Computed values

Task: estimate the r2SCAN+rVV10 result for P6$_{3}$/mmc Ti$_{2}$AlC(0001)/C2/m ZnV$_{2}$O$_{6}$(10$\bar{1}$).
Answer: shortest distance across 2.02 Å and interface dipole -0.541 eV

Q: What does r2SCAN+rVV10 give for Fm$\bar{3}$m TaN(100)/Ia$\bar{3}$ In$_{2}$O$_{3}$(100)?
A: The shortest distance across is 1.77 Å.

Q: What does r2SCAN+rVV10 give for P$\bar{6}$m2 WN(0001)/Pnma BiF$_{3}$(100)?
A: The shortest distance across is 1.91 Å and the interface dipole is 0.0876 eV.

Q: What does r2SCAN+rVV10 give for Fd$\bar{3}$m SrPd$_{2}$(100)/R$\bar{3}$m NaLuS$_{2}$(10$\bar{1}$4)?
A: The shortest distance across is 2.48 Å and the interface dipole is 0.709 eV.

Task: estimate the r2SCAN+rVV10 result for Fm$\bar{3}$m Au(110)/P2$_{1}$/m Bi$_{2}$In$_{4}$S$_{9}$(101), coincidence cell 3.
Answer: shortest distance across 2.44 Å and interface dipole 0.975 eV

Q: What does r2SCAN+rVV10 give for Pm$\bar{3}$m NbIr$_{3}$(100)/Pm$\bar{3}$m KTaO$_{3}$(100)?
A: The shortest distance across is 1.98 Å and the interface dipole is 3.00 eV.

Q: What does r2SCAN+rVV10 give for P6$_{3}$/mmc Ti(0001)/Fm$\bar{3}$m Na$_{2}$Te(111)?
A: The shortest distance across is 2.99 Å and the interface dipole is 3.18 eV.

Task: estimate the r2SCAN+rVV10 result for Pn$\bar{3}$m SiC$_{2}$N$_{4}$(100)/P$\bar{4}$m2 InGaSb$_{2}$(100) [zincblende (110)].
Answer: shortest distance across 1.89 Å

Q: What does r2SCAN+rVV10 give for Pm$\bar{3}$m LuPd(111)/P4/nmm PbClF(001)?
A: The shortest distance across is 2.59 Å and the interface dipole is -0.63 eV.

Q: What does r2SCAN+rVV10 give for Pm$\bar{3}$m MgPd(100)/Pmn2$_{1}$ Cu$_{2}$CdGeS$_{4}$(010)?
A: The shortest distance across is 2.40 Å and the interface dipole is -0.0947 eV.

Q: What does r2SCAN+rVV10 give for R3m MoS$_{2}$(0001)/R$\bar{3}$m B(10$\bar{1}$1)?
A: The shortest distance across is 1.94 Å and the interface dipole is 0.124 eV.

Task: estimate the r2SCAN+rVV10 result for Pm$\bar{3}$m MgAg(100)/Pnma SrY$_{2}$O$_{4}$(001).
Answer: shortest distance across 2.01 Å and interface dipole 1.78 eV

Q: What does r2SCAN+rVV10 give for R$\bar{3}$m LiPb(11$\bar{2}$0)/I$\bar{4}$2m Cu$_{2}$CdGeTe$_{4}$(110)?
A: The shortest distance across is 2.55 Å and the interface dipole is -0.90 eV.

Task: estimate the r2SCAN+rVV10 result for Fm$\bar{3}$m VH$_{2}$(111)/6H SiC(10$\bar{1}$0).
Answer: shortest distance across 2.02 Å and interface dipole -0.218 eV

Q: What does r2SCAN+rVV10 give for I4/mmm In(101)/P6$_{3}$/mmc K$_{3}$Sb(10$\bar{1}$0), coincidence cell 2?
A: The shortest distance across is 2.87 Å and the interface dipole is 2.43 eV.

Task: estimate the r2SCAN+rVV10 result for I4/mmm VNi$_{3}$(001)/P4/nmm WO$_{3}$(001).
Answer: shortest distance across 1.92 Å and interface dipole -1.62 eV